TiMoS4 (Pm) by GFN1-xTB (tight binding) → volume of the unit cell 104.5 Å³, number of atoms in the cell 6
Na2CdSiSe4 (I-42m) by MACE-MPA-0 (machine-learned potential) → volume of the unit cell (Z = 2) 399.8 Å³
GaB2N3 (P3m1) by MACE-MPA-0 (machine-learned potential) → volume of the unit cell (Z = 2) 91.00 Å³, volume per atom 7.583 Å³
ZrTi2Ni3As (P4/nmm) by r²SCAN → conventional cell volume (Z = 2) 198.5 Å³
CaZnCl4 (I41/a) by r²SCAN → volume of the conventional unit cell 561.3 Å³, number of atoms in the cell 24
CSiO4 (P-6m2) by LDA → unit cell volume (Z = 2) 157.1 Å³
LiAlSiSe4 (I-4) by HSE06 → unit cell volume (Z = 2) 340.0 Å³, volume per atom 24.29 Å³
ScTiCuGa (P4mm) by r²SCAN → unit-cell volume 65.15 Å³, number of formula units Z 1, volume per atom 16.29 Å³
HfZr3C2N2 (Cmmm) by BEEF-vdW → unit cell volume (16 atoms) 200.0 Å³
Ge9Si (I-4m2) by GFN1-xTB (tight binding) → unit cell volume 482.8 Å³, number of atoms in the cell 20
dipotassium ditelluride (Pbam) by PBEsol → conventional cell volume 273.7 Å³, number of atoms in the cell 8, volume per atom 34.21 Å³
NaC4Bi2 (P21/m) by r2SCAN+rVV10 → unit-cell volume (14 atoms) 265.3 Å³, volume per atom 18.95 Å³